TM predicts that RhCuAl2 [P6_3mc] has a formation energy per atom of -0.49 eV/atom.
r2SCAN predicts that ordered MgHf0.5Zr0.5 [P4mm] has an unscreened free-electron (Drude) plasma energy of 4.02 eV, a minimum unscreened ħω_p over polarizations of 3.02 eV, a position of the lowest plasmon resonance of 13.51 eV, a −ε′/ε″ (633 nm) of 0.19, a solar-weighted absorptance of an optically thick sample of 37 % and a luminous transmittance of a 10 nm thick film of 17 %.
r2SCAN predicts that Y3Mg2Pd4 [C2/m] has an ε″ (interband, 3 eV) of 8.2 and an ε″ (interband, 5 eV) of 6.6.
r2SCAN gives BaPdZnGa [R3m] a modulus of rigidity (G) of 19.7 GPa, a tensile modulus of 52.8 GPa, a Poisson coefficient of 0.34, a density of 6.40 g/cm³, an inverse volume compressibility of 52.4 GPa and a universal elastic anisotropy (AU) of 2.5.